{"formula": "gallium bismuth arsenide Ga4BiAs3", "sg": "#38", "xc": "r2SCAN+rVV10", "Ga 4s orbital occupancy per atom": 1.1, "occupied Ga 4s band center relative to the Fermi level [eV]": -7.45, "Ga 4p orbital occupancy per atom": 1.9, "Bi 6s orbital occupancy per atom": 1.5, "occupied Bi 6s band center relative to the Fermi level [eV]": -11.34, "Bi 6p orbital occupancy per atom": 3.3}
{"formula": "Rh-Sn compound Rh2Sn", "sg": "#62", "xc": "r2SCAN meta-GGA", "Rh 4d orbital occupancy per atom": 8.4, "occupied Rh 4d band center relative to the Fermi level [eV]": -2.43, "Sn 5s orbital occupancy per atom": 1.3, "occupied Sn 5s band center relative to the Fermi level [eV]": -8.48, "Sn 5p orbital occupancy per atom": 2.5, "occupied Sn 5p band center relative to the Fermi level [eV]": -4.20}
{"formula": "CrSbS", "sg": "#198", "xc": "r2SCAN meta-GGA", "Cr 3d orbital occupancy per atom": 4.8, "occupied Cr 3d band center relative to the valence band maximum [eV]": -1.81, "Sb 5s orbital occupancy per atom": 1.7, "occupied Sb 5s band center relative to the valence band maximum [eV]": -8.66, "Sb 5p orbital occupancy per atom": 3.3, "occupied Sb 5p band center relative to the valence band maximum [eV]": -2.37}
{"formula": "aluminum titanium nitride AlTiN2", "sg": "#123", "xc": "r2SCAN meta-GGA", "Al 3p orbital occupancy per atom": 0.8, "occupied Al 3p band center relative to the Fermi level [eV]": -7.34, "Ti 3d orbital occupancy per atom": 2.5, "occupied Ti 3d band center relative to the Fermi level [eV]": -4.33, "N 2p orbital occupancy per atom": 4.4, "occupied N 2p band center relative to the Fermi level [eV]": -5.91}
{"formula": "calcium rhodium gallium boride Ca2Rh5GaB2", "sg": "#127", "xc": "r2SCAN meta-GGA", "Rh 4d orbital occupancy per atom": 8.4, "occupied Rh 4d band center relative to the Fermi level [eV]": -2.64, "Ga 4s orbital occupancy per atom": 1.1, "occupied Ga 4s band center relative to the Fermi level [eV]": -6.91, "Ga 4p orbital occupancy per atom": 2.3, "occupied Ga 4p band center relative to the Fermi level [eV]": -3.07}
{"formula": "C10H10Br2CdN2", "sg": "#58", "xc": "r2SCAN+rVV10", "N 2p orbital occupancy per atom": 3.6, "occupied N 2p band center relative to the valence band maximum [eV]": -4.53, "H 1s orbital occupancy per atom": 0.7, "occupied H 1s band center relative to the valence band maximum [eV]": -6.11, "Cd 4d orbital occupancy per atom": 10, "occupied Cd 4d band center relative to the valence band maximum [eV]": -6.78}
{"formula": "Ca2Pd4Ga5", "sg": "Fmmm", "xc": "r2SCAN meta-GGA", "Pd 4d orbital occupancy per atom": 9.3, "occupied Pd 4d band center relative to the Fermi level [eV]": -3.35, "Ga 4s orbital occupancy per atom": 1.1, "occupied Ga 4s band center relative to the Fermi level [eV]": -6.75, "Ga 4p orbital occupancy per atom": 2.4, "occupied Ga 4p band center relative to the Fermi level [eV]": -3.23}
{"formula": "cubic Laves phase YbRh2", "xc": "r2SCAN meta-GGA", "Yb 5d orbital occupancy per atom": 1.9, "occupied Yb 5d band center relative to the Fermi level [eV]": -2.57, "Yb 4f orbital occupancy per atom": 13.5, "occupied Yb 4f band center relative to the Fermi level [eV]": -0.95, "Rh 4d orbital occupancy per atom": 8.3, "occupied Rh 4d band center relative to the Fermi level [eV]": -2.43}